Computed values

Task: estimate the r²SCAN+rVV10 result for a (10-11)-oriented surface of AgAlS2 (silver aluminum disulfide) [#156].
Answer: surface energy 0.52 J/m2

Task: estimate the DFT-r2SCAN result for a (1 0 0)-oriented Cr2ZrTaO8 surface [#65] (terminated by 2 O, with Cr2ZrTaO4 beneath).
Answer: surface energy 1.16 J/m2